According to r2SCAN+rVV10, BH2N in Pmn2_1, #31 has a total spin moment per formula unit of 0.00 μB. According to r2SCAN+rVV10, barium zirconium oxide (BaZrO3) in Imma, #74 has a total magnetic moment of 0.00 μB per formula unit. At the PBEsol+SOC level, BaReF6 in R-3m shows a net moment of 2.89 μB/formula unit. At the r2SCAN+U level, MnFe6In3GaGeO18 in Pnn2 (remark: the magnetic order is undecided) shows a total magnetic moment of 5.00 μB per formula unit. According to r2SCAN+U, Mg3MnO4 in Pmmm, #47 has a net moment per formula unit of 0.00 μB. At the DFT (r2SCAN) level, tantalum oxide phosphate (TaO(PO4)) in Ama2, #40 shows a total spin moment of 0.00 μB/formula unit. According to hybrid DFT (HSE06), K2Mn2O15Si4Zn4 in Imm2, #44 has a magnetic moment per formula unit of 0.00 μB. At the DFT (r2SCAN) level, Na3Ga3Te2O12 in Ia-3d shows a total magnetic moment of 0.00 μB/formula unit. According to DFT (PBE), Ti4V3Mn5 in Amm2 has a net moment of 0.00 μB/formula unit. According to DFT (r2SCAN), Zr4C2ON in R-3m has a net moment m per formula unit of 0.00 Bohr magnetons. At the DFT (PBEsol) level, CoFe14Pb in Cmmm, #65 (remark: another spin order may be lower) shows a total magnetic moment per formula unit of 34.37 μB. At the DFT (PBEsol) level, PrSSe in P2_1/c, #14 (remark: 4f moments left out) shows a total magnetic moment of 0.00 μB/formula unit. According to DFT (r2SCAN), LiBa2AlO4 in P21 has a M_tot of 0.00 μB per formula unit. According to HSE06+D3, Bi3I9La2Te3 in Cm, #8 has a magnetic moment of 0.00 μB per formula unit. At the hybrid DFT (HSE06) level, InAlTe3 in Cc shows a total magnetic moment of 0.00 μB/formula unit. At the DFT (r2SCAN) level, AlHf2O3 in P2_1/c, #14 shows a total spin moment of 0.00 μB/formula unit.